First-principles data

When LaYGaSn (Amm2, no. 38) is calculated with r²SCAN, the plasma energy ħω_p is 2.25 eV, the Fermi-surface rms average of v_F is 3.69 ×10⁵ m/s, the electrical resistivity times electron MFP is 38.2 ×10⁻¹⁶ Ω m², the smallest intraband plasma frequency is 0.91 eV, the maximum plasma frequency is 3.58 eV and the ρλ along the most favorable axis is 15.6 ×10⁻¹⁶ Ω m².
We ran r²SCAN on Sc6As3P2Te (C2/m, no. 12) and found that its plasma energy ħω_p is 3.16 eV, its Fermi-surface rms average of v_F is 6.46 ×10⁵ m/s, its electrical resistivity times electron MFP is 32.8 ×10⁻¹⁶ Ω m², its smallest intraband plasma frequency is 2.78 eV, its maximum plasma frequency is 3.49 eV and its ρλ along the most favorable axis is 27.6 ×10⁻¹⁶ Ω m².